Calculated properties

- Ag3Br2F6Ti in #12: r2SCAN meta-GGA average volume per atom 17.2 Å^3/atom
- bcc Na (111)/monoclinic InGa3N4 (010) [wurtzite (11-20)] interface: r²SCAN+rVV10 minimum interfacial distance 2.26 Å, interface dipole (ID) -1.49 eV
- Au4Si2Y3 in #12: r2SCAN meta-GGA unscreened plasma frequency 3.29 eV, vF,rms 5.68 ×10⁵ m/s, product of electrical resistivity ρ and carrier mean free path λ 29.1 ×10⁻¹⁶ Ω m², minimum plasma frequency 2.63 eV, max. plasma freq. 3.59 eV, resistivity–mean free path product along the best axis 25.6 ×10⁻¹⁶ Ω m²
- tetragonal LaOF (101)/rhombohedral InSe (0001) interface: r²SCAN+rVV10 W_sep 0.378 J/m², minimum interfacial distance 3.38 Å, interface dipole (ID) 0.147 eV
- F7HoIr in #4: r²SCAN shifted to the HSE06 gap (remark: 4f levels left out) calculated absorption onset relative to the band gap 0.00 eV, direct optical absorption onset E_onset at 10 μm⁻¹ 2.24 eV, α_direct at λ = 589 nm 0.00 per μm, η_max of an ideal 0.5 μm thick solar cell (direct transitions only) 8.5 %
- cubic Co2MnSi (111)/tetragonal BaHI (001) interface: r²SCAN+rVV10 minimum interfacial distance 2.64 Å
- MoS8Ta4 in #164: r²SCAN+rVV10 spin polarization of the current 18 %
- Ge4LuTa in #38: rev-vdW-DF2 density of states within about 0.2 eV of the Fermi energy 0.289 states/eV per atom